Calculated properties

According to r2SCAN meta-GGA, La4Sn2N (space group P21/m) has a volume per atom of 31.6 Å³ per atom.
According to HSE06 hybrid DFT, Sc2Al3AgSe8 (space group Imm2) has a volume per atom of 23.3 Å³ per atom.
According to r2SCAN+U, MgCo3P8O24 (space group C2) has an energy above the convex hull of 0.0 meV per atom and a mass density of 3.23 g/cm3.
At the r2SCAN meta-GGA level, BaCaGaF7 (space group P2/c) (at 300 K) shows a phonon frequency below which 50% of the heat is carried for a grain size of 100 nm of 47 cm⁻¹ and a phonon frequency below which 90% of the heat is carried for a grain size of 100 nm of 201 cm⁻¹.
According to r2SCAN meta-GGA, Sc6C2PSe3 (space group C2/m) has a calculated band gap E_g of 0.00 eV.
At the r2SCAN meta-GGA level, PbBi2Ta2O9 (space group I4/mmm) (constrained to the BaBi2Ta2O9 lattice) shows a mean NN distance of 2.117 angstrom and a Pb-site bond length averaged over the 12 nearest neighbours of 2.789 angstrom.
At the r2SCAN+rVV10 level, 193Ir Mössbauer spectroscopy of Sr3Ir (space group Cmcm) shows an isomer shift at Ir nuclei with respect to a metallic Ir absorber of 2.14 mm/s.
At the PET-MAD-S 1.6 (machine-learned potential) level, ordered Sn2.5Ge0.5Si2C (space group Cm) ((001)-plane biaxial strain: -2%) shows a lowest zone-center optical phonon frequency (negative if imaginary) of 62.57 cm⁻¹.
At the r2SCAN meta-GGA level, P_{Se} (site 3 of 4) in TiSnS2Se2 (space group P3m1) (site fraction 1/16) (remark: doubtful: the moment doesn't fit the electron count, so bands are partly filled on this k-mesh) shows a total spin magnetic moment of the cell of 0.779 μ_B and a largest on-site spin moment of 0.203 μ_B.
At the r2SCAN meta-GGA level, ScNbRuFe (space group F-43m) shows a lowest zone-center optical phonon frequency (negative if imaginary) of 200.8 cm⁻¹.
According to HSE06 hybrid DFT, monoclinic WO3 (space group P21/c) (at p = 5 GPa) has a calculated band gap E_g of 3.30 eV. Measurements on WO3 (P21/c) find a band gap of 2.6 eV (n-type).
According to r2SCAN meta-GGA, CaAg2S2 (space group P-3m1) has a m_n* parallel to the (001) plane of 0.24 m_0 and a m_e* along c of 0.19 m_0.
According to r2SCAN meta-GGA, the MgTi2O4 (10-11) surface (space group R3m) has a γ_surf of 1.51 J/m².
According to r2SCAN+rVV10, tetradymite (Bi14Te13S8) has a volume per atom of 31.8 Å³ per atom.
At the PBEsol+SOC level, U2N2Te (space group I4/mmm) ([100], [001] shear strain component = +3.6%) shows a magnetic moment per atom of 0.67 μB per atom.
According to r2SCAN+rVV10 with HSE06 band edges, V_{In} in In2Se2S (space group I41md) (growth conditions giving the lowest defect formation energy) (remark: further charges may be stable) has a defect formation enthalpy with the Fermi energy at midgap of 1.57 eV.
At the DFT (PBEsol) level, AuSn2Sb (space group R-3m) ((0001)-plane biaxial strain: +3%) shows a lowest zone-center optical phonon frequency (negative if imaginary) of 65.16 cm⁻¹.
At the r2SCAN+rVV10 level, LiHSO4 (space group P21/c) shows a zz component of the Li electric-field-gradient tensor in its principal axis system of 0.054 ×10²¹ V/m², a Li quadrupolar asymmetry parameter η_Q of 0.73, an abs(C_Q) for Li of 0.052 MHz, a highest pure quadrupole resonance frequency of lithium of 0.028 MHz, a zz component of the H electric-field-gradient tensor in its principal axis system of 2.63 ×10²¹ V/m² and a H quadrupolar asymmetry parameter η_Q of 0.16.
At the r2SCAN+DMFT at 600 K with a fixed double counting, paramagnetic level, cubic Laves phase HfCo2 shows a paramagnetic DMFT band gap of 0.0 eV, a DMFT mass renormalization of 1.35, a largest DMFT instantaneous on-site magnetic moment (z component) of 1.44 μ_B and a maximum persistent local magnetic moment along one axis in the paramagnetic state (DMFT) of 0.22 μ_B.
At the RPA+ on HSE06's orbitals level, F migration by the vacancy mechanism in LiF (rock-salt, charge +1) shows an energy barrier of the shortest elementary jump (2.82 Å) of 0.84 eV.
According to HSE06 hybrid DFT, the CaAuSb (10-10) surface (space group P63mc) (12.1 Å thick film) has a surface EA of 3.67 eV.
At the r2SCAN+U level, TlSrNpBr6 (space group P-31c) shows a mean Bader effective charge Q_B of Tl of 0.75 e, a mean Bader effective charge Q_B of Sr of 1.60 e, a mean Bader effective charge Q_B of Np of 2.01 e and a mean Bader effective charge Q_B of Br of -0.73 e.
According to r2SCAN+rVV10, the (210) surface of BaAl2Te4 (space group P4/nbm) (ending in BaTe (out of BaAl2Te2) over Te, Al2Te (out of BaAl2Te2) and Te) has a Δz of surface Te (positive away from the slab center) of 0.02 angstrom and a Δz of surface Ba (positive away from the slab center) of -0.56 angstrom.
According to r2SCAN+rVV10, Rb2LiSbCl6 (space group Fm-3m) has a shear elastic modulus of 13.8 GPa, a Young's modulus of elasticity of 35.3 GPa, a Poisson ratio of 0.28, a mass density of 3.13 g/cm3, a bulk modulus of 26.3 GPa and a Ranganathan–Ostoja-Starzewski anisotropy index of 0.04.
At the r2SCAN+rVV10 level, C12H13N3O4 (space group Cc) shows a bulk modulus K of 16 GPa.
At the r2SCAN meta-GGA level, Fe3NiP4 (space group Pm) shows a 3d-projected electron count per Fe site in the occupied bands of 7.0, an E_F-referenced center of mass of the occupied Fe 3d partial DOS of -2.77 eV, a 3d-projected electron count per Ni site in the occupied bands of 8.8, an E_F-referenced center of mass of the occupied Ni 3d partial DOS of -3.22 eV, a 3p-projected electron count per P site in the occupied bands of 3.6 and an E_F-referenced center of mass of the occupied P 3p partial DOS of -5.47 eV.
At the r2SCAN meta-GGA level, ordered Cd0.25Hg0.75S0.25Se0.25Te0.5 (space group Cm) shows a mass density of 7.147 g/cm3, a mean NN distance of 2.658 angstrom, a unit-cell parameter a of 8.937 angstrom, a b lattice parameter of 8.932 angstrom, a lattice parameter c of 6.290 angstrom and a ∠(a, c) of the conventional cell of 90.14 deg.
According to r2SCAN+U, RbAgPuBr6 (space group P-31c) has a Pu-projected spin moment magnitude from a calculation with spin-orbit coupling of 3.85 μ_B and a net μ_spin (SOC) of 3.86 μB per formula unit.
According to r2SCAN meta-GGA, Lu3TaO7 (space group Cmcm) has a mean Bader effective charge Q_B of Lu of 2.24 e, a mean Bader effective charge Q_B of Ta of 3.03 e and a mean Bader effective charge Q_B of O of -1.39 e.
According to HSE06 hybrid DFT, a vacancy of Sc next to interstitial H in cubic Sc2O3 (space group Ia-3) has a pairing energy (isolated defects minus complex) for (V_{Sc}–H_{i})^{×} formed from V_{Sc}′ + H_{i}^{•} of 1.68 eV, a pairing energy (isolated defects minus complex) for (V_{Sc}–H_{i})′′ formed from V_{Sc}′′′ + H_{i}^{•} of 1.99 eV and a pairing energy (isolated defects minus complex) for (V_{Sc}–H_{i})′′′′ formed from V_{Sc}′′′ + H_{i}′ of -0.74 eV.
At the PBEsol+DMFT level, Ni8Zn (space group I4/mmm) (+2% uniaxial strain parallel to [110]) shows a largest lasting magnetic moment of any d shell in the paramagnetic regime of 0.279 μ_B, a largest instantaneous d-electron local moment of 1.024 μ_B and a quasiparticle mass renormalization of 2.159.
According to r2SCAN+rVV10, V(110) grown on CuInSe2(110) (remark: this method failed a lab check: work of separation) has a work of separation of 2.75 J/m².